DFT results

Calculations on Sr₆Pt(CN₂)₂N₃ (110) (No. 18) (terminated by 2 Sr over N, C, Sr, N, 2 N, N, Sr, C, N, 2 Sr, Sr, N, Sr, N and N, from the bulk band edges) with DFT-r2SCAN yield a surface IP of 2.5 eV.
With r2SCAN with HSE06 band edges, we obtain for La incorporated on the Sr sublattice (LaSr) in delta′-SrSiO₃ (4e site, x = 0.26, y = 0.59, z = 0.34, in the growth limit that most favours the defect) (remark: further charges may be stable) a formation energy at the VBM for charge state +1 of -3.90 eV.
Calculations on Mg₆ZnCrO₈ (No. 123) with r2SCAN+U yield an ω_p of 1.85 eV, a √⟨v_F²⟩ of 4.68 ×10⁵ m/s, a ρ_0λ product of 68.6 ×10⁻¹⁶ Ω m², an ω_p,min of 0.29 eV, a maximum plasma frequency of 2.26 eV and a ρ_0λ along the best axis of 46.3 ×10⁻¹⁶ Ω m².
Calculations on Y₈As₄Se₃ (No. 12) with r2SCAN+rVV10 yield a centre of gravity of the occupied Se 4p states with respect to the Fermi energy of -4.96 eV.
With DFT-HSE06, we obtain for Ba₃Cu₂Zn₂Sb₄ (No. 164) a theoretical band gap including spin-orbit coupling of 0.00 eV.
Calculations on MgIrSn4 (I4/mcm) with DFT-r2SCAN yield a g(E_F) of 0.45 per eV per atom.
With r2SCAN+rVV10 with HSE06 band edges, we obtain for Fm-3m Pt(100) on Pnma Sb2S3(101), fit 3 (remark: this method failed a lab check: a barrier's change between two metals on one substrate) a Schottky barrier height for electrons of 1.08 eV and a Schottky barrier height for holes of 0.702 eV. Experiment gives Pt on Sb2S3 a Schottky barrier for electrons of 0.59 eV (n-type, chemically deposited polycrystalline film, measured at 1 MHz).
With r2SCAN+SOC, we obtain for Rb₄Sb₂S₅ (No. 8) a SOC-induced valence-band spin splitting of 0.00 meV, a linear spin-splitting coefficient for holes of 0.07 eV Å, a spin-orbit-induced spin splitting in the conduction band of 7 meV and a conduction-band spin-splitting coefficient α of 0.17 eV Å.
With r2SCAN+rVV10 shifted to the HSE06 gap, we obtain for La₃SbS₆ (No. 36) a long-wavelength limit of the optical refractive index n_∞ of 2.65, an ε_∞ of 7.04, a refractive index at a wavelength of 589 nm of 3.07, a birefringence in the long-wavelength limit of 0.221, a Δn at 589 nm of 0.428 and a lowest photon energy with direct absorption coefficient α_dir ≥ 1 μm⁻¹ of 2.23 eV.
Calculations on V5S8 (P312) with r2SCAN+rVV10 yield a g(E_F) of 0.22 per eV per atom.
Calculations on AuInPd2 (P4/mmm) with DFT-PBEsol yield a theoretical band gap E_g of 0.0 eV.
Calculations on CH3Cl (Cmc21) (at 4.5 GPa) with HSE06+BSE yield a binding energy E_bind of the lowest momentum-direct exciton of 2.192 eV, an energy of the lowest optically active exciton of 6.744 eV and a refractive index at 589 nm including excitonic effects of 1.825.